DFT results

NiO12Pu3Rb2 (P-1) by r²SCAN+U => plutonium 5f occupation number per atom 4.8, barycentre of the filled part of the Pu 5f band referenced to the valence band edge Ev -2.17 eV, oxygen 2p occupation number per atom 4.5, barycentre of the filled part of the O 2p band referenced to the valence band edge Ev -2.72 eV